First-principles data

We ran r²SCAN on magnesium cobalt oxide (MgCo2O4) in Cmcm and found that its mean atomic volume is 9 Å³ per atom.

When RuZn3 in I4/mmm is calculated with r²SCAN, the magnetic polarization J is 0.10 T and the spin polarization of the density of states at the Fermi level is 3 %.